Computed values

| compound | space group | theory | result |
|---|---|---|---|
| Ba4AsI2Cl | P2/m | r2SCAN+rVV10 | electrons per atom (filled shells, I 5p) 5.7; band centre from the Fermi level (filled shells, I 5p) -5.52 eV; electrons per atom (filled shells, Cl 3p) 5.8; band centre from the Fermi level (filled shells, Cl 3p) -6.80 eV |
| Y₃RhPt₂Ga₂Sn | Amm2 | r2SCAN | electrons per atom (filled shells, Sn 5p) 2.8; band centre from the Fermi level (filled shells, Sn 5p) -2.98 eV |
| In2UBr4F2 | C2/m | r2SCAN+rVV10 | electrons per atom (filled shells, In 5s) 1.9; band centre from the valence band top (filled shells, In 5s) -2.84 eV; electrons per atom (filled shells, In 5p) 0.6; band centre from the valence band top (filled shells, In 5p) -3.36 eV; electrons per atom (filled shells, U 6d) 1.5; band centre from the valence band top (filled shells, U 6d) -4.58 eV |
| Lu2GaSbO7 | Imma | r2SCAN | electrons per atom (filled shells, Ga 4p) 0.7; band centre from the valence band top (filled shells, Ga 4p) -3.62 eV; electrons per atom (filled shells, Sb 5s) 0.7; band centre from the valence band top (filled shells, Sb 5s) -8.41 eV; electrons per atom (filled shells, Sb 5p) 1.1; band centre from the valence band top (filled shells, Sb 5p) -5.24 eV |